## Hf4BN2 [Cmcm]
r2SCAN meta-GGA results
phonon-limited resistivity at 300 K along the most conductive direction (r2SCAN): 38.65 μΩ-cm

## Hf2CuGe4 [Cmcm]
r2SCAN meta-GGA results
phonon-limited resistivity at 300 K along the most conductive direction (r2SCAN): 18.78 μΩ-cm